At the DFT-r2SCAN level, BaPtCuGa (R3m) shows a unit cell volume (hexagonal axes, Z = 3) of 280.1 Å³.
At the GFN1-xTB (tight binding) level, Al₂GaBAs₄ (Pmm2) shows a unit cell volume (8 atoms) of 158.1 Å³.
At the DFT (LDA) level, α-quartz SiO2 (P3221) shows a unit cell volume (Z = 3) of 110.4 Å³ and a volume per atom of 12.27 Å³.
At the r2SCAN+U level, MnVO4 (C2/m) shows a cell volume V (24 atoms) of 285.6 Å³.
According to DFT-r2SCAN, CaGdPd₆ (Pmma) has a cell volume V (Z = 2) of 276.5 Å³.
According to DFT (LDA), Pb₂CaBiBr₂Cl (P4/mmm) has a unit cell volume of 228.3 Å³ and a number of atoms in the cell of 7.
At the PET-OMAD-S (machine-learned potential) level, CdZnS₂ (P4̄m2) shows a unit-cell volume (4 atoms) of 87.35 Å³.
At the DFT-PBE level, Sr₃Fe₂O₅(OH)₂ (I4/mmm) shows a cell volume (Z = 2) of 399.6 Å³.
At the PET-OMat-S (machine-learned potential) level, Mo₄CrMn₃ (P4/mmm) shows a volume of the unit cell of 107.5 Å³ and a number of formula units Z of 1.
According to PET-OMAD-S (machine-learned potential), TiMo (P2₁/m) has a cell volume V (Z = 2) of 61.82 Å³.
According to DFT-r2SCAN, V2WMo (Fm-3m) has a volume of the unit cell of 229.6 Å³, a number of formula units Z of 4 and a volume per atom of 14.35 Å³.
According to MACE-MPA-0 (machine-learned potential), ilmenite-type NaNbO₃ has a cell volume (hexagonal axes, 30 atoms) of 405.7 Å³ and a volume per atom of 13.52 Å³.